DFT results

Formula  Symmetry  Case  Functional  Remark  Result  experiment
Nb₄Co₂C (niobium cobalt carbide)  Fd3̄m  -  r2SCAN  -  mean atomic volume 14.2 A^3/atom  -
intermetallic CaPd₂Zn₃  P6/mmm  -  PBEsol  -  net spin moment 0.00 μB per atom  -
NbO₆SbTi  P2₁/c  -  r2SCAN  -  density ρ 5.12 g cm⁻³; decomposition energy ΔEd (compound minus competing phases) 58 meV per atom; cohesion energy 6.00 eV per atom  -
fluorite-type H₂Nb  -  -  LDA  -  average DOS within approximately ±0.2 eV of the Fermi level 0.312 states/eV per atom; ⟨vF⟩ 5.677 10⁵ m/s  -
KAg₂TaS₄ (potassium silver tantalum sulfide)  Ama2  -  r2SCAN+rVV10  -  density ρ 4.39 g cm⁻³; decomposition energy ΔEd (compound minus competing phases) 28 meV per atom; cohesion energy 4.33 eV per atom  -
In  I4/mmm  -  PBEsol  -  density ρ 7.449 g cm⁻³; mean NN distance 3.277 Å; min. In–1NN distance 3.277 Å; longest center-to-vertex distance in the In coordination polyhedron 3.376 Å  density 7.31 g/cm³ (distorted ccp)
intermetallic LaNi₃Rh₂  Cmmm  -  PBEsol  -  ratio of the largest to the smallest principal resistivity 1.16; minimum eigenvalue of the electron-phonon resistivity tensor ρe-ph at 300 K 24.15 μΩ-cm; line resistivity at 8 nm linewidth and 300 K (square cross-section) 31.3 μΩ-cm; electron mean free time in the Drude model at 300 K 11.0 fs; PBEsol plasma energy 4.19 eV; Ziman resistivity ρe-ph at T = 77 K 4.22 μΩ-cm  -
ordered Sc₀.₅In₀.₅N  P4/nmm  -  PBEsol  without LO-TO splitting  highest Γ-point phonon frequency 586 cm-1  -
Pd5SbP  P4/mmm  (112) surface  learned potential, on a structure that it relaxed and DFT didn't  -  C adsorption energy from a machine-learned potential (structure relaxed with the same potential) 3.34 eV; MLIP adsorption energy of CH₃ (MLIP-relaxed structure) 0.79 eV; adsorption energy difference E_ads(C) − E_ads(CH₃) from MLIP relaxations 2.55 eV  -
GdTa₂BeB₅ (gadolinium tantalum beryllium boride)  P6₃/mmc  -  r2SCAN  -  bulk modulus B 235 GPa  -
GdMg6Rh3  P6/mmm  -  r2SCAN  -  net spin moment 0.00 μB per atom  -
Ba2La2ZnW2O12  R-3  -  r2SCAN  -  directionally averaged lattice thermal conductivity κl at 300 K for a monoisotopic composition (Peierls–Boltzmann equation, r2SCAN) 2.27 W/m-K; fractional four-phonon contribution to the inverse lifetime of heat-carrying phonons at 300 K from Boltzmann transport theory at the r2SCAN level 7 %  -
copper containing trace tantalum at 560 °C under an applied −0.8 GPa  -  -  Ours   (LDA)  positive pressure is hydrostatic tension  binding energy of the solute–vacancy pair 0.162 eV; relaxation volume of the impurity atom 8.17 Å3; jump-rate prefactor 4.21 THz; log10 impurity diffusivity [cm^2/s] -14.34  -
bismuthinite (Bi2S3)  Pnma  -  PBE  -  density ρ 6.41 g cm⁻³; decomposition energy ΔEd (compound minus competing phases) -72 meV per atom; cohesion energy 3.21 eV per atom  density 6.8081 g/cm³ (bismuthinite, stibnite type, 299 K, X-ray diffraction), cohesive energy 1393.7 kJ/mol, or 2.8889 eV per atom (298.15 K, enthalpy of atomisation at 298 K)
WSeTe  P-6m2  +1% biaxial strain in the (0001) plane  PBE0@PBE  -  calculated energy band gap 1.75 eV  -
AlSnF₅ (aluminum tin fluoride)  P2₁  -  HSE06  -  calculated minimum direct band gap 5.55 eV; calculated Eg^SOC 5.44 eV  -